DFT results

La₅Au₂In (No. 140) was studied in DFT-r2SCAN, where its energy above hull equals 12 meV/atom, its cohesive energy equals 4.25 eV/atom, its states at Fermi level equals 0.96 per eV per atom, its unenhanced Sommerfeld coefficient equals 18.16 mJ/(mol K²), its density equals 8.00 g/cm³ and its formation energy with spin-orbit coupling equals -0.658 eV/atom.
Ti2Co3Ga (P-3m1) was studied in DFT-r2SCAN, where its energy above hull equals 8 meV/atom, its cohesive energy equals 4.87 eV/atom, its states at Fermi level equals 0.32 per eV per atom, its unenhanced Sommerfeld coefficient equals 4.50 mJ/(mol K²) and its density equals 7.53 g/cm³.
Within DFT-r2SCAN, Y3Ag2In4 (C2/m) is found to have an energy above hull of 14 meV/atom, a cohesive energy of 3.61 eV/atom, a states at Fermi level of 0.50 per eV per atom, an unenhanced Sommerfeld coefficient of 10.62 mJ/(mol K²) and a density of 7.18 g/cm³.
Y₃SiS₂ (No. 71) was studied in DFT-r2SCAN, where its energy above hull equals 0.0 meV/atom, its cohesive energy equals 5.70 eV/atom, its states at Fermi level equals 0.26 per eV per atom, its unenhanced Sommerfeld coefficient equals 3.72 mJ/(mol K²) and its density equals 4.39 g/cm³.
Mg₃Rh₇P₄ (No. 12) was studied in DFT-r2SCAN, where its energy above hull equals 42 meV/atom, its cohesive energy equals 4.83 eV/atom, its states at Fermi level equals 0.43 per eV per atom, its unenhanced Sommerfeld coefficient equals 14.1 mJ/(mol K²) and its density equals 7.52 g/cm³.
Within DFT-r2SCAN, δ-Ga is found to have an energy above hull of 92 meV/atom, a cohesive energy of 2.75 eV/atom, a states at Fermi level of 0.34 per eV per atom, an unenhanced Sommerfeld coefficient of 0.80 mJ/(mol K²) and a density of 6.37 g/cm³. In the lab, it shows a density of 6.21 g/cm³ (trigonal R-3m, metastable form, at its melting point). In the lab, Ga (Cmce) shows a Sommerfeld coefficient of 0.598 mJ/(mol K²). In the lab, Ga (orthorhombic, Cmce) shows a cohesive energy of 2.81 eV per atom.
Within DFT-r2SCAN, PtAu2Sn6 (P-31m) is found to have an energy above hull of 56 meV/atom, a cohesive energy of 3.72 eV/atom, a states at Fermi level of 0.39 per eV per atom, an unenhanced Sommerfeld coefficient of 8.19 mJ/(mol K²), a density of 9.51 g/cm³ and a formation energy with spin-orbit coupling of -0.162 eV/atom.
Within DFT-r2SCAN, VMnB₄ (No. 191) is found to have an energy above hull of 24 meV/atom, a cohesive energy of 5.99 eV/atom, a states at Fermi level of 0.30 per eV per atom, an unenhanced Sommerfeld coefficient of 4.20 mJ/(mol K²) and a density of 5.31 g/cm³.